Calculated properties

At the r2SCAN+rVV10 with HSE06 band edges level, a TiRu(100)/SnF4(001) stack (remark: this method failed a lab check: a barrier's change between two metals on one substrate) shows a barrier height ΦBn of 0.01 eV and a barrier height ΦBp of 5.53 eV. According to r2SCAN+rVV10 with HSE06 band edges, a W2B(001)/PbSb2O6(10-12) stack (remark: this method failed a lab check: a barrier's change between two metals on one substrate) has a barrier height ΦBn of 0.32 eV and a barrier height ΦBp of 2.89 eV. At the r2SCAN+rVV10 with HSE06 band edges level, a PrMg(100)/MoSe2(0001) stack (remark: this method failed a lab check: a barrier's change between two metals on one substrate; 4f levels left out) shows a barrier height ΦBn of 0.39 eV and a barrier height ΦBp of 1.01 eV. According to r2SCAN+rVV10 with HSE06 band edges, a MoP2(010)/KYS2(0001) stack (remark: this method failed a lab check: a barrier's change between two metals on one substrate) has a barrier height ΦBn of 2.94 eV and a barrier height ΦBp of 0.32 eV. According to r2SCAN+rVV10 with HSE06 band edges, a TiN(100)/SrCuAs(10-10) stack (remark: this method failed a lab check: a barrier's change between two metals on one substrate) has a barrier height ΦBn of 0.439 eV and a barrier height ΦBp of 0.0854 eV. In the lab, Al on Ge shows a Schottky barrier for electrons of 0.48 eV (single crystal, cleaved surface) and a Schottky barrier for holes of 0.18 eV (interface Fermi level above valence-band maximum). According to r2SCAN with HSE06 band edges, the Al/Ge(001) interface has a barrier height ΦBn of 0.609 eV and a barrier height ΦBp of 0.0437 eV. At the r2SCAN+rVV10 with HSE06 band edges level, I41/amd Mo2N(001) on F-43m AlP(110) (remark: this method failed a lab check: a barrier's change between two metals on one substrate) shows a barrier height ΦBn of 0.760 eV and a barrier height ΦBp of 1.50 eV. At the r2SCAN with HSE06 band edges level, the ErAs/AlGaSb2(001) interface (remark: this method failed a lab check: a barrier's change between two contacts on one III–V crystal; this method failed a lab check: a barrier's change between two nitrides or other such compounds on Si or Ge; 4f levels left out) shows a barrier height ΦBn of 0.24 eV and a barrier height ΦBp of 0.60 eV. At the r2SCAN+rVV10 with HSE06 band edges level, a PtSi(101)/CsICl2(11-20) stack (remark: this method failed a lab check: a barrier's change between two metals on one substrate) shows a barrier height ΦBn of 0.91 eV and a barrier height ΦBp of 2.30 eV. According to r2SCAN+rVV10 with HSE06 band edges, ML α-In2Se3 (octahedral In down) contacted by TaN(100) (remark: the sheet didn't stay whole; this method failed a lab check: a barrier's change between two contacts, against spectra) has a barrier height ΦBn of -0.29 eV and a barrier height ΦBp of 1.828 eV. At the r2SCAN with HSE06 band edges level, the La5Si3/Si(001) interface, with segregated C (remark: this method failed its lab check) shows a barrier height ΦBn of 0.22 eV and a barrier height ΦBp of 0.90 eV. At the r2SCAN with HSE06 band edges level, PdPb2 on 3C-SiC(001) (remark: this method failed its lab check) shows a barrier height ΦBn of 0.71 eV and a barrier height ΦBp of 1.51 eV. According to r2SCAN+rVV10 with HSE06 band edges, a LuIr2(100)/monoclinic HfZrO4(001) [ferroelectric hafnia (100)] stack (remark: this method failed a lab check: a barrier's change between two metals on one substrate) has a barrier height ΦBn of 1.36 eV and a barrier height ΦBp of 4.36 eV. At the r2SCAN+rVV10 with HSE06 band edges level, a K(100)/SrSb2O6(10-12) stack (remark: this method failed a lab check: a barrier's change between two metals on one substrate) shows a barrier height ΦBn of 0.00 eV and a barrier height ΦBp of 4.85 eV. At the HSE06 level, substitutional S on the Si site at the MoSi2(001)/Si(110) interface (1.59×10¹⁴ cm⁻²) (remark: an idealized interface; the same calculation in r2SCAN failed its lab check) shows a ΦBn of 0.59 eV and a ΦBp of 0.56 eV. At the r2SCAN+rVV10 with HSE06 band edges level, the InTaO4(−111) (wolframite type)–TiAl(101) interface shows a barrier height ΦBn of 1.20 eV.